Simulation summary

In2CoNiSb2 in R3m
functional: PBEsol+DMFT
Sommerfeld parameter γ: 5.784 mJ/(mol K²)

CoPt2Ni5 intermetallic in Cmmm
functional: PBEsol+DMFT
Sommerfeld parameter γ: 114.40 mJ/(mol K²)

PdO2F5 in P1, pressure: 0.5 GPa
functional: PBEsol+DMFT
Sommerfeld parameter γ: 37.192 mJ/(mol K²)

BaNiSn3 intermetallic in I4mm
functional: PBEsol+DMFT
Sommerfeld parameter γ: 4.770 mJ/(mol K²)

Co2TaSi2 in I4/mmm
functional: PBEsol+DMFT
Sommerfeld parameter γ: 5.945 mJ/(mol K²)

NbIr2 intermetallic in P6/mmm
functional: PBEsol+DMFT
Sommerfeld parameter γ: 8.382 mJ/(mol K²)

Ni8CuAg5 intermetallic in Amm2
functional: PBEsol+DMFT
Sommerfeld parameter γ: 153.6 mJ/(mol K²)

iron cobalt gallium germanide (FeCoGaGe) in P4/nmm, m/n superlattice, m = 1, n = 1
functional: PBEsol+DMFT
Sommerfeld parameter γ: 6.444 mJ/(mol K²)